Calculations on cubic GaAs(110) with a cubic KTaO3(110) overlayer with r2SCAN+rVV10 with HSE06 band edges yield an E_v(film) - E_v(substrate) of -3.69 eV and an E_c(film) - E_c(substrate) of -1.57 eV.